DFT results

HSE06 with r²SCAN's spin-orbit shift gives InSe/CdI2 bilayer a calculated band gap Eg of CdI2 of 3.12 eV and a calculated band gap Eg of InSe of 2.39 eV.